First-principles data

At the PBEsol level, BaPbSn2O6 [Amm2, no. 38] shows a unit cell volume of 279.3 Å³ and a number of atoms in the cell of 20. At the mBEEF level, Ti6Ga2C [Fm-3m, no. 225] (remark: doubtful) shows a unit cell volume (36 atoms) of 545.2 Å³ and a volume per atom of 15.15 Å³. At the r2SCAN+SOC level, Ag4CuAl5 [P-6m2, no. 187] shows a unit cell volume of 158.0 Å³ and a number of atoms in the cell of 10. At the r2SCAN level, Rb3K3Cd6As4P2 [C2/m, no. 12] shows a unit cell volume (Z = 2) of 1090 Å³. According to PBEsol, PbSiO3 [P2/c, no. 13] has a unit cell volume of 894.0 Å³ and a number of formula units Z of 12. At the MACE-MPA-0 (machine-learned potential) level, NbTaW7 [Fmm2, no. 42] shows a unit cell volume (36 atoms) of 593.7 Å³. At the MS1 level, TaZrCN [P63mc, no. 186] shows a unit cell volume (8 atoms) of 94.62 Å³. At the PET-MAD-S 1.6 (machine-learned potential) level, Mg2Al [P63/mmc, no. 194] shows a unit cell volume (6 atoms) of 120.6 Å³.